Computed values

Li3N [Pm-3m]; WC; unit cell volume (Z = 1): 59.88 Å³
KIn4 [I4/mmm]; r2SCAN+rVV10; unit cell volume: 292.7 Å³; number of atoms in the cell: 10
Sc6SiGeC2 [Fm-3m]; PBEsol; unit cell volume (40 atoms): 675.9 Å³
trigonal SnSi$_4$C [No. 156]; r2SCAN; unit cell volume: 112.7 Å³; number of atoms in the cell: 6; volume per atom: 18.78 Å³
monoclinic AlCa$_2$SbO$_6$ [No. 12]; PBEsol; unit cell volume: 221.2 Å³; number of atoms in the cell: 20
trigonal SnSrTeO$_6$ [No. 149]; PBEsol; unit cell volume (9 atoms): 131.2 Å³
triclinic Ca$_2$O$_{12}$Br$_3$ [No. 1]; r2SCAN; unit cell volume: 247.7 Å³; number of atoms in the cell: 17
In2AlAsSb2 [Imm2]; LDA; unit cell volume: 350.6 Å³; number of atoms in the cell: 12